{"compound": "Sr8SnPbO12", "space_group": "R-3", "method": "MACE-MPA-0 (machine-learned potential)", "unit cell volume (hexagonal axes, Z = 3) [Å³]": 1076}
{"compound": "LiHgPO₄", "space_group": "Pnma", "method": "SevenNet-0 (machine-learned potential)", "cell volume V [Å³]": 353.6, "number of atoms in the cell": 28}
{"compound": "Mo₃S₇", "space_group": "P1̄", "method": "r2SCAN+rVV10", "unit-cell volume (80 atoms) [Å³]": 1531}
{"compound": "Rb₂CuBi", "space_group": "Cmcm", "method": "HSE06", "unit cell volume [Å³]": 620.7, "number of atoms in the cell": 16, "volume per atom [Å³]": 38.80}